Calculated properties

Compound; Symmetry; Theory; Result
NiSbAs; P2₁/c; PET-OMAD-S (machine-learned potential); "cell volume 219.8 Å³; number of atoms in the cell 12"
In3Ga2P4Sb; Cm; N12; "cell volume 489.6 Å³; number of formula units Z 2; volume per atom 24.48 Å³"
Ba₄N₂FI; R-3m; DFT-r2SCAN; "cell volume (hexagonal axes) 653.2 Å³; number of formula units Z 3; volume per atom 27.21 Å³"
Y₂Cu₂Ga; Cmmm; DFT-PBEsol; cell volume (10 atoms) 192.7 Å³
CoNiAl₂; Pmma; DFT-r2SCAN; "cell volume 91.89 Å³; number of atoms in the cell 8; volume per atom 11.49 Å³"
NaBaIrH6; F-43m; DFT-r2SCAN; cell volume (Z = 4) 472.7 Å³
KNbSe₃; R3m; DFT (LDA); "cell volume (hexagonal axes, Z = 3) 381.1 Å³; volume per atom 25.41 Å³"
Pd3Si2; R-3m; DFT-HSE06; "cell volume (hexagonal axes) 214.7 Å³; number of formula units Z 3"
NbWCN; Pm; DFT-r2SCAN; "cell volume 103.0 Å³; number of atoms in the cell 8"
Ag₆CdIn; P4/mmm; DFT-PBEsol; "cell volume 140.2 Å³; number of atoms in the cell 8"
hcp V; P63/mmc; PET-MAD-S 1.6 (machine-learned potential); cell volume (2 atoms) 27.37 Å³
SiGeO₄; I4₁md; rigid-ion Morse (force field); "cell volume 213.5 Å³; number of formula units Z 4; volume per atom 8.894 Å³"
PtTe; R-3m; r2SCAN+D4; cell volume (hexagonal axes, Z = 6) 276.4 Å³
CrWTiHf₂N₅; Imm2; SevenNet-0 (machine-learned potential); "cell volume (Z = 2) 209.6 Å³; volume per atom 10.48 Å³"
Fe4Ir2GaGe; P-4m2; DFT-r2SCAN; "cell volume 103.4 Å³; number of atoms in the cell 8"
GaAlAsSb; P3m1; DFT-r2SCAN; "cell volume 103.3 Å³; number of atoms in the cell 4"